DFT results

BLYP predicts that intermetallic Ce₇Ni₃ (P6₃mc) has an elastic stiffness c33 of 59.1 GPa, an elastic stiffness c44 of 16.2 GPa and an elastic stiffness c66 of 15.6 GPa.

DFT-PBEsol gives Cd₃ZnSTe₃ (R3m) an elastic stiffness c33 of 80.83 GPa, an elastic stiffness c44 of 13.94 GPa, a Poisson's ratio (Voigt–Reuss–Hill average) of 0.344, an aggregate compressional wave velocity VP of 3.496 km s⁻¹, a vt (polycrystal) of 1.704 km s⁻¹ and a Debye temperature from elastic wave velocities of 183.3 K.